Computed values

Formula; Space group; Method; Result
tetragonal WPdNi₂; I-4m2, no. 119; r2SCAN; "volume of the unit cell 101.5 Å³; number of atoms in the cell 8; volume per atom 12.69 Å³"
Ba3Sr5Si16; Pm; PBEsol; "cell volume V (24 atoms) 623.6 Å³; volume per atom 25.98 Å³"
hexagonal Au₃Ag₂Sn₃; P6₃/mcm, no. 193; r2SCAN; unit cell volume (Z = 2) 346.2 Å³
orthorhombic CoB; Pnma, no. 62; MACE-MPA-0 (machine-learned potential); "cell volume V 62.06 Å³; number of formula units Z 4"
tetragonal Cu₄Sn; I4/m, no. 87; mBEEF; "unit cell volume 133.8 Å³; number of atoms in the cell 10"
trigonal Mg₇In₂; P-31m, no. 162; GAM; volume of the unit cell (9 atoms) 205.9 Å³
tetragonal HgMoO₄; I4₁/a, no. 88; r2SCAN+rVV10; "unit cell volume 306.4 Å³; number of formula units Z 4; volume per atom 12.77 Å³"
orthorhombic TiTa₂Co₃Si₂P; Imm2, no. 44; r2SCAN+rVV10; volume of the conventional unit cell (18 atoms) 253.6 Å³
orthorhombic TiIrO₄; Pmmm, no. 47; MACE-MPA-0 (machine-learned potential); volume of the conventional unit cell (12 atoms) 131.7 Å³
tetragonal WCo₂Ag; P4/mmm, no. 123; LDA; cell volume (Z = 1) 49.90 Å³
Mg2ZrO4; Pbam; PET-MAD-S 1.6 (machine-learned potential); conventional cell volume (14 atoms) 160.3 Å³
monoclinic Sb₂Sc₂Se₃Te₃; Cm, no. 8; PET-OMAD-S+D3(BJ) (machine-learned potential); "unit-cell volume 507.9 Å³; number of atoms in the cell 20"
triclinic CsBr₃; P-1, no. 2; HSE06; "volume of the conventional unit cell 402.8 Å³; number of atoms in the cell 8; volume per atom 50.34 Å³"
cubic CaSn₂; Fd-3m, no. 227; PET-MAD-S 1.6 (machine-learned potential); "cell volume 688.7 Å³; number of atoms in the cell 24"
rhombohedral Sn₅STe₄; R-3m, no. 166; PBEsol; "conventional cell volume (hexagonal axes) 882.6 Å³; number of formula units Z 3"
tetragonal Hf₂WCu; P4/mmm, no. 123; rMS-RPBEl; "unit-cell volume 69.95 Å³; number of formula units Z 1"
Au2AlGaO4; R-3m; N12; "unit cell volume (hexagonal axes) 274.7 Å³; number of formula units Z 3; volume per atom 11.44 Å³"
tetragonal V₂In; I4/mmm, no. 139; LDA; "unit cell volume 89.83 Å³; number of formula units Z 2"
monoclinic Ga₂Al₂N₃Sb; Cm, no. 8; HSE06; "unit cell volume (Z = 2) 244.3 Å³; volume per atom 15.27 Å³"
hexagonal SrPd₃Li₂; P6/mmm, no. 191; r2SCAN; unit cell volume (6 atoms) 105.8 Å³
Ga2GeTe; I-42d; PBEsol; "unit cell volume (16 atoms) 420.3 Å³; volume per atom 26.27 Å³"
orthorhombic LaB₂N₂; Cmmm, no. 65; r2SCAN; cell volume (Z = 2) 114.1 Å³
triclinic Ca₂ZrTiGe₂O₁₀; P-1, no. 2; r2SCAN; "unit-cell volume 202.4 Å³; number of formula units Z 1"
cubic V₁₂AlSn₃; Fm-3, no. 202; r2SCAN; conventional cell volume (Z = 4) 943.5 Å³
cubic P₂O₃; Fd-3m, no. 227; LDA; "volume of the unit cell 1218 Å³; number of atoms in the cell 80; volume per atom 15.23 Å³"
hexagonal Sc₃RhIn₃Si₂; P-62m, no. 189; HSE06; "volume of the conventional unit cell (Z = 1) 173.4 Å³; volume per atom 19.27 Å³"
monoclinic Mg₂Zn₂SiGeO₈; Cm, no. 8; rigid-ion Morse (force field); "cell volume V (28 atoms) 327.2 Å³; volume per atom 11.69 Å³"
LiVIrIn; F-43m; r2SCAN; "unit cell volume 236.8 Å³; number of formula units Z 4; volume per atom 14.80 Å³"
monoclinic RbAgBe₂F₆; C2/c, no. 15; r2SCAN; "volume of the conventional unit cell 541.6 Å³; number of atoms in the cell 40"
orthorhombic NaBeN; Cmce, no. 64; r2SCAN; cell volume V (Z = 8) 258.0 Å³
Rb2SiGeH6; Pm; HSE06; "volume of the conventional unit cell 191.5 Å³; number of atoms in the cell 10"
cubic Rb₂TaCl₆; Fm-3m, no. 225; PBEsol; "cell volume V 983.1 Å³; number of formula units Z 4"